Simulation summary

With hybrid DFT (HSE06), we obtain for Ga2Si2O7 [C2/c] a volume of the unit cell (44 atoms) of 489.3 Å³.
Calculations on Lu$_{5}$In$_{3}$ [No. 193] with r2SCAN+rVV10 yield a conventional cell volume (Z = 2) of 422.7 Å³.
With hybrid DFT (HSE06), we obtain for MgBeCd$_{4}$S$_{6}$ [No. 8] a cell volume V of 545.1 Å³ and a number of formula units Z of 2.
Calculations on YCu$_{2}$Zn$_{10}$ [No. 69] with DFT (r2SCAN) yield a unit-cell volume of 761.8 Å³ and a number of formula units Z of 4.
With DFT (r2SCAN), we obtain for SrTl$_{2}$AsP [No. 1] a unit cell volume of 436.2 Å³ and a number of formula units Z of 3.
With DFT (PBEsol), we obtain for CaTaNb$_{2}$O$_{8}$ [No. 8] a cell volume V (24 atoms) of 340.2 Å³.
With DFT (PBEsol), we obtain for Y$_{2}$S$_{2}$Se [No. 71] a cell volume V (10 atoms) of 267.2 Å³.
With DFT (PBEsol), we obtain for Mg$_{3}$Si$_{2}$GeP$_{6}$ [No. 157] a conventional cell volume of 258.6 Å³ and a number of formula units Z of 1.
Calculations on body-centered cubic Ta with EAM (force field) yield a conventional cell volume (2 atoms) of 36.02 Å³.
Calculations on Mo$_{6}$GaAl [No. 200] with DFT (PBEsol) yield a unit-cell volume (8 atoms) of 118.9 Å³.
Calculations on Sn$_{2}$SeTe [No. 166] with DFT (LDA) yield a cell volume V (hexagonal axes) of 672.0 Å³, a number of formula units Z of 6 and a volume per atom of 28.00 Å³.
Calculations on Zr$_{2}$VGaN [No. 36] with DFT (r2SCAN) yield a unit cell volume of 306.1 Å³ and a number of formula units Z of 4.
Calculations on SrRu$_{2}$SiGe [No. 107] with HISS yield a unit cell volume (Z = 2) of 185.6 Å³.
With MACE-MPA-0 (machine-learned potential), we obtain for HfTiOS [P63mc] (remark: doubtful: it relaxed to a cell whose proportions differ from the given one's by over 8%) a conventional cell volume of 107.6 Å³, a number of atoms in the cell of 8 and a volume per atom of 13.46 Å³.
Calculations on Zr$_{2}$Ti$_{2}$SnSb [No. 107] with PET-OMAD-S (machine-learned potential) yield a unit-cell volume (12 atoms) of 241.6 Å³.
Calculations on HfZrTi$_{6}$N$_{8}$ [No. 69] with DFT (PBEsol) yield a volume of the conventional unit cell of 636.3 Å³, a number of formula units Z of 4 and a volume per atom of 9.942 Å³.
With DFT (LDA), we obtain for Sr$_{2}$TiMnO$_{6}$ [No. 225] a unit cell volume (40 atoms) of 436.9 Å³ and a volume per atom of 10.92 Å³.
With PBEsol+D3(BJ), we obtain for SrZnO2 [R-3m] a unit cell volume (hexagonal axes) of 217.2 Å³ and a number of formula units Z of 3.
With vdW-DF-cx, we obtain for CaCdO$_{2}$ [No. 123] a volume of the unit cell (4 atoms) of 53.28 Å³.
Calculations on PbSi5N8 [R-3m] with MACE-MPA-0 (machine-learned potential) yield a cell volume (hexagonal axes, 42 atoms) of 404.9 Å³ and a volume per atom of 9.639 Å³.
Calculations on Si$_{2}$H$_{8}$NO$_{2}$P [No. 14] with HSE06+D3 yield a unit-cell volume (56 atoms) of 666.1 Å³.
With DFT (r2SCAN), we obtain for Ge$_{9}$Si [No. 119] a unit cell volume of 450.2 Å³ and a number of formula units Z of 2.
Calculations on SnBe2SiSb2As2 [P1] with PET-MAD-S 1.6 (machine-learned potential) yield a unit cell volume of 186.0 Å³, a number of formula units Z of 1 and a volume per atom of 23.25 Å³.
Calculations on MgCdZnS$_{3}$ [No. 156] with DFT (PBEsol) yield a volume of the conventional unit cell (6 atoms) of 105.9 Å³.
With DFT (r2SCAN), we obtain for Ca$_{2}$Mn$_{3}$Si$_{5}$N$_{10}$ [No. 1] a cell volume of 227.0 Å³, a number of atoms in the cell of 20 and a volume per atom of 11.35 Å³.
Calculations on Sc$_{2}$O$_{3}$ [No. 12] with rigid-ion Morse (force field) yield a unit-cell volume (20 atoms) of 243.7 Å³.
Calculations on Si$_{2}$STe$_{2}$Se [No. 8] with rVV10 yield a cell volume V (12 atoms) of 373.7 Å³.
Calculations on Ga$_{2}$AlP$_{2}$N [No. 119] with PET-OMat-S (machine-learned potential) yield a unit cell volume of 209.9 Å³ and a number of formula units Z of 2.
With DFT (r2SCAN), we obtain for LaNiIn [No. 62] a conventional cell volume (12 atoms) of 266.6 Å³.
Calculations on ScHfCr4 [P-3m1] with DFT (PBE) yield a unit cell volume of 178.3 Å³, a number of formula units Z of 2 and a volume per atom of 14.86 Å³.
Calculations on Mg$_{3}$ZnGa$_{2}$P$_{2}$N$_{8}$ [No. 1] with r2SCAN+D3(BJ)-ATM yield a volume of the conventional unit cell of 172.8 Å³ and a number of formula units Z of 1.
Calculations on CdHgMg$_{2}$Se$_{4}$ [No. 25] with PET-MAD-S 1.6 (machine-learned potential) yield a volume of the conventional unit cell of 222.0 Å³, a number of formula units Z of 1 and a volume per atom of 27.74 Å³.